Hf5Sn3/6H-SiC (0001) / r²SCAN with HSE06 band edges (remark: this method failed its lab check) / n-type SBH 1.49 eV / p-type SBH 1.42 eV
a-Nb0.7Mg0.3O2.05/4H-SiC interface / r²SCAN with hybrid band edges (remark: a learned potential made the glass; this method failed a lab check: barrier for electrons) / conduction band lineup (Nb0.7Mg0.3O2.05 measured from 4H-SiC) -0.183 eV
Fm-3m PtSn2(110) on P42/mnm SnO2(100) / r²SCAN+rVV10 with HSE06 band edges (remark: this method failed a lab check: a barrier's change between two metals on one substrate) / n-type SBH 0.04 eV / p-type SBH 2.82 eV
VGe2/InAlP2 (110) / r²SCAN with HSE06 band edges (remark: this method failed its lab check) / n-type SBH 1.09 eV / p-type SBH 1.14 eV
hexagonal Ti (10-11)/cubic CdS (110) contact / r²SCAN+rVV10 with HSE06 band edges (remark: this method failed a lab check: a barrier's change between two metals on one substrate) / n-type SBH 0.133 eV / p-type SBH 1.98 eV [lab value: Ti on CdS: Schottky barrier for electrons = 0.84 eV (300 K, n-type; average where reported values spread)]
Bi(0001) on Ga2O3(01−12) (corundum structure) / r²SCAN+rVV10 with HSE06 band edges / n-type SBH 1.59 eV
P63/mmc NiAs(10-10) on C2/c Y2SiO5(11-1) / r²SCAN+rVV10 with HSE06 band edges (remark: this method failed a lab check: a barrier's change between two metals on one substrate) / n-type SBH 2.98 eV / p-type SBH 3.58 eV
NiSi/CdZnTe2 (110) / r²SCAN with HSE06 band edges (remark: this method failed a lab check: a barrier's change between two contacts on one III–V crystal; this method failed a lab check: a barrier's change between two nitrides or other such compounds on Si or Ge) / n-type SBH 0.62 eV / p-type SBH 0.86 eV
Fd-3m ScNi2(100) on P42/mnm SnO2(100) / r²SCAN+rVV10 with HSE06 band edges (remark: this method failed a lab check: a barrier's change between two metals on one substrate) / n-type SBH -0.775 eV / p-type SBH 3.63 eV
ZrIr2/AlN (0001) / r²SCAN with HSE06 band edges (remark: this method failed its lab check) / n-type SBH 2.70 eV / p-type SBH 2.91 eV
Au/Ga2AsP (001) / r²SCAN with HSE06 band edges (remark: this method failed a lab check: a barrier's change between two contacts on one III–V crystal; this method failed a lab check: a barrier's change between two nitrides or other such compounds on Si or Ge) / n-type SBH 1.22 eV / p-type SBH 0.59 eV
Fm-3m NbN(100) on Pnma PrScO3(100) / r²SCAN+rVV10 with HSE06 band edges (remark: this method failed a lab check: a barrier's change between two metals on one substrate; 4f levels left out) / n-type SBH 1.88 eV / p-type SBH 4.19 eV
Tl (0001) in contact with tetragonal zirconia-type ZrO2 (101) / r²SCAN+rVV10 with HSE06 band edges / n-type SBH 1.11 eV
hexagonal Ti5Si3 (10-10)/cubic BaZrO3 (110) contact / r²SCAN+rVV10 with HSE06 band edges (remark: this method failed a lab check: a barrier's change between two metals on one substrate) / n-type SBH 0.202 eV / p-type SBH 4.48 eV
tetragonal Ni3P (110)/monoclinic AlNbO4 (110) contact / r²SCAN+rVV10 with HSE06 band edges (remark: this method failed a lab check: a barrier's change between two metals on one substrate) / n-type SBH 1.61 eV / p-type SBH 3.50 eV
TaN on BeTe(001) / r²SCAN with HSE06 band edges (remark: this method failed a lab check: a barrier's change between two contacts on one III–V crystal; this method failed a lab check: a barrier's change between two nitrides or other such compounds on Si or Ge) / n-type SBH 2.14 eV / p-type SBH 0.27 eV
W/AlP (110) / r²SCAN with HSE06 band edges (remark: this method failed a lab check: a barrier's change between two contacts on one III–V crystal; this method failed a lab check: a barrier's change between two nitrides or other such compounds on Si or Ge) / n-type SBH 0.292 eV / p-type SBH 1.97 eV
α-Ga (100)/rock-salt NaI (100) contact / r²SCAN+rVV10 with HSE06 band edges (remark: this method failed a lab check: a barrier's change between two metals on one substrate) / n-type SBH 2.56 eV / p-type SBH 1.91 eV
CsCl-type YbPd (110)/orthorhombic P2O5 (100) contact / r²SCAN+rVV10 with HSE06 band edges (remark: this method failed a lab check: a barrier's change between two metals on one substrate) / n-type SBH 0.402 eV / p-type SBH 7.20 eV
cubic NiAl (110)/orthorhombic Sr2Sn (001) contact / r²SCAN+rVV10 with HSE06 band edges (remark: this method failed a lab check: a barrier's change between two metals on one substrate) / n-type SBH 0.42 eV / p-type SBH 0.10 eV
RuAl (110)/1L-SnS2 contact / r²SCAN+rVV10 with HSE06 band edges (remark: the sheet didn't stay whole; this method failed a lab check: a barrier's change between two contacts, against spectra) / n-type SBH 0.735 eV / p-type SBH 1.728 eV
rhombohedral Bi (0001)/α-Mg3Sb2 (0001) contact / r²SCAN+rVV10 with HSE06 band edges (remark: this method failed a lab check: a barrier's change between two metals on one substrate) / n-type SBH 0.664 eV / p-type SBH -0.146 eV
cubic SrTl (111)/aragonite-type NdBO3 (011) contact / r²SCAN+rVV10 with HSE06 band edges (remark: this method failed a lab check: a barrier's change between two metals on one substrate; 4f levels left out) / n-type SBH 1.41 eV / p-type SBH 5.02 eV
TiN (001) in contact with polar orthorhombic hafnia-type ZrO2 (100) / r²SCAN+rVV10 with HSE06 band edges / n-type SBH 1.30 eV [lab value: TiN on ZrO2: Schottky barrier for electrons = 2 eV (film, in ZrO2/SrO/ZrO2 capacitor stack, approximate, internal photoemission)]